WS$_{2}$ (0001)/Mg$_{2}$Sn (111) by r2SCAN+rVV10 with HSE06 band edges => hole barrier from WS$_{2}$ into Mg$_{2}$Sn -1.43 eV, electron barrier from Mg$_{2}$Sn into WS$_{2}$ 0.04 eV
P-31m CdAs2O6(10-10) on P42/mmc PtS(101) by r2SCAN+rVV10 with HSE06 band edges => hole barrier from CdAs$_{2}$O$_{6}$ into PtS -3.36 eV, electron barrier from PtS into CdAs$_{2}$O$_{6}$ -0.71 eV
AlSb (110)/Sr$_{2}$SnS$_{4}$ (100) by r2SCAN+rVV10 with HSE06 band edges => hole barrier from AlSb into Sr$_{2}$SnS$_{4}$ 2.06 eV, electron barrier from Sr$_{2}$SnS$_{4}$ into AlSb 0.03 eV
rhombohedral MoS$_{2}$ (0001)/Mg$_{2}$PN$_{3}$ (100) by r2SCAN+rVV10 with HSE06 band edges => hole barrier from MoS$_{2}$ into Mg$_{2}$PN$_{3}$ -0.460 eV, electron barrier from Mg$_{2}$PN$_{3}$ into MoS$_{2}$ -4.20 eV
PbSe (100)/AgSbF$_{6}$ (100) by r2SCAN+rVV10 with HSE06 band edges => hole barrier from PbSe into AgSbF$_{6}$ 3.11 eV
TiO$_{2}$ (100) [P4$_{2}$/mnm]/Bi$_{2}$MoO$_{6}$ (110) by r2SCAN+rVV10 with HSE06 band edges => hole barrier from TiO$_{2}$ into Bi$_{2}$MoO$_{6}$ -0.31 eV, electron barrier from Bi$_{2}$MoO$_{6}$ into TiO$_{2}$ 0.02 eV
F-43m InSb(100) on I41/a HfGeO4(001) by r2SCAN+rVV10 with HSE06 band edges => hole barrier from InSb into HfGeO$_{4}$ 4.36 eV, electron barrier from HfGeO$_{4}$ into InSb -1.79 eV
MgAl$_{2}$O$_{4}$ (111)/SnNb$_{2}$O$_{6}$ (100) by r2SCAN+rVV10 with HSE06 band edges => hole barrier from MgAl$_{2}$O$_{4}$ into SnNb$_{2}$O$_{6}$ -1.86 eV, electron barrier from SnNb$_{2}$O$_{6}$ into MgAl$_{2}$O$_{4}$ 2.93 eV